First-principles data

Calculations on NiRhAsO6 (P-31c) (600 K) with r2SCAN+U yield a lattice thermal conductivity within one 100 nm grain (a) of 5.6 W/(m K), a lattice thermal conductivity within one 100 nm grain (b) of 5.6 W/(m K) and a lattice thermal conductivity within one 100 nm grain (c) of 3.2 W/(m K).
Calculations on AgW2O2Br6 (Cm) with r2SCAN+U+rVV10 yield a volume of 24 Å³/atom.
With r²SCAN, we obtain for YZrAs (I4/mmm) a net moment of 0.1 μB/atom.
Calculations on Na3AlSe3 (P2_1/c) with r2SCAN+rVV10 yield an elastic constant (C44) of 11.3 GPa, an elastic constant (C55) of 13.9 GPa, an elastic constant (C66) of 8.4 GPa, an elastic constant (C15) of -1.0 GPa, an elastic constant (C25) of 5.3 GPa and an elastic constant (C35) of 0.0 GPa.
Calculations on Fe2Ni (Fd-3m) with HSE06 yield a density of states within about 0.2 eV of the Fermi level of 0.432 states/eV per atom, a spin polarisation near the Fermi level of -53.69 % and a largest spin moment on one atom of 3.069 μB.
Calculations on V2Pd2C (R-3m) with r²SCAN yield an interband ε2 (3 eV) of 16 and an interband ε2 (5 eV) of 9.6.
With HSE06, we obtain for Ni2CrTi3(PO4)6 (R3) a calculated band gap of 1.4 eV.
Calculations on NbWPd6 (Pmm2) with r²SCAN yield a resistivity times mean free path along worst axis of 28.6 ×10⁻¹⁶ Ω m².
Calculations on a random solid solution of Cu2Cd0.75Mn0.25SnS4 (I-42m) with r²SCAN yield a mean sizes of spin moments in atomic spheres (Mn) of 4.18 μB.
Calculations on SrIrSiN (P4/nmm) with HSE06 yield a calculated band gap of 0.0 eV.
With r²SCAN, we obtain for Hf2ZrNiIr2Al3 (Amm2) an electrons per atom (filled shells, Hf 5d) of 3.0, a band centre from the Fermi level (filled shells, Hf 5d) of -2.96 eV, an electrons per atom (filled shells, Zr 4d) of 3.0, a band centre from the Fermi level (filled shells, Zr 4d) of -2.78 eV, an electrons per atom (filled shells, Ni 3d) of 8.9 and a band centre from the Fermi level (filled shells, Ni 3d) of -2.34 eV.
Calculations on YbPtSn (P-62m) with r²SCAN yield a mean Bader basin volume (Yb) of 15.6 Å³, a mean Bader basin volume (Pt) of 26.6 Å³ and a mean Bader basin volume (Sn) of 22.4 Å³.
With r²SCAN, we obtain for LaGa2Al2 (I4/mmm) a wavelength (dip in reflectance) of 470 nm and a reflectance (dip in reflectance) of 56 %.
Calculations on VCrIrSi (F-43m) with r²SCAN yield a permittivity at 633 nm (ε1) of 18 and a permittivity at 633 nm (ε2) of 48.
With HSE06, we obtain for PdAlF6 (P-1) a calculated least direct gap of 2.95 eV.
Calculations on the Gd5In3O (102) surface (I4/mcm) (top layer Gd, then In) with r²SCAN yield a surface energy of 1.0 J/m2.
With r²SCAN, we obtain for Ba3YAl2O8 (P2/c) a mean Bader charge (Ba) of 1.58 e, a mean Bader charge (Y) of 2.22 e, a mean Bader charge (Al) of 2.54 e and a mean Bader charge (O) of -1.51 e.
Calculations on MoSe2(0001) [P6_3/mmc]/InPO4(001) [Cmcm] with r2SCAN+rVV10 yield a shortest distance across of 2.77 Å.
With r2SCAN+U, we obtain for orthoferrite TbFeO3 a shear modulus of 91 GPa and a Young's modulus of 237 GPa.
Calculations on Ti2MoS4 (C2/m) with r²SCAN yield an energy of formation of -1.3 eV/atom.
Calculations on Mn on Li's site in β-Li3TaO4 (C2/c) (site 8f at 0.18 0.38 0.36) with r2SCAN with HSE06 band edges yield an emission width at 300 K (electron capture at charge +2) of 0.85 eV.
Calculations on Ag2BiGeO5 (P-1) with r2SCAN+rVV10 yield a volume of 15 Å³/atom.
With r²SCAN, we obtain for Pb2OF2 (P4_2/nmc) an elastic constant (C11) of 56.4 GPa, an elastic constant (C12) of 20.7 GPa, an elastic constant (C13) of 16.8 GPa, an elastic constant (C33) of 81.8 GPa, an elastic constant (C44) of 13.4 GPa and an elastic constant (C66) of 22.1 GPa.
With r2SCAN+rVV10, we obtain for BaSn2P2 (R-3m) a calculated band gap of 0.0 eV.
With r²SCAN, we obtain for Na15Sn4 (I-43d) a mean Bader charge (Na) of 0.72 e and a mean Bader charge (Sn) of -2.71 e.
Calculations on CsRuS2 (C2/m) with r2SCAN+rVV10 yield a mean Bader charge (Cs) of 0.80 e, a mean Bader charge (Ru) of 0.56 e and a mean Bader charge (S) of -0.68 e.
With HSE06, we obtain for an Al dopant on a Zr site (Al_Zr) in ZrSi2O6 (C2/c) a transition level above valence band (0/-1) of 1.34 eV and a transition level below conduction band (0/-1) of 5.45 eV.
Calculations on Ag2HgSiTeS3 (Cm) with r2SCAN+rVV10 yield an elastic constant (C11) of 93.8 GPa, an elastic constant (C12) of 30.3 GPa, an elastic constant (C13) of 46.3 GPa, an elastic constant (C22) of 68.4 GPa, an elastic constant (C23) of 40.3 GPa and an elastic constant (C33) of 63.5 GPa.
Calculations on Sc3AuZn8 (R3m) with r²SCAN yield an absorption of a small sphere in water (400 to 700 nm) of 18 μm²/μm³ and an absorption of a small sphere in water (700 to 1350 nm) of 4.3 μm²/μm³.
With HSE06, we obtain for a Nb dopant on a Ti site next to an Al dopant on a Ti site (Nb_Ti–Al_Ti) in rutile titanium dioxide (P4_2/mnm) (remark: sensitive to the host's soft mode) a transition level above valence band (+2/+1) of 0.30 eV, a transition level below conduction band (+2/+1) of 3.08 eV, a transition level above valence band (+1/0) of 0.36 eV, a transition level below conduction band (+1/0) of 3.02 eV, a transition level above valence band (0/-1) of 3.07 eV and a transition level below conduction band (0/-1) of 0.31 eV.
Calculations on EuRe2O8 (P-3m1) with r2SCAN+U yield a mean spins with what they induce (Eu) of 6.99 μB.
With r2SCAN+rVV10, we obtain for P4/mmm TiAlN2(001) [rock salt (100)] on P4/mmm MnAl(101) a work of separation of 2.46 J/m², a shortest distance across of 2.17 Å and a contact potential of -3.05 eV.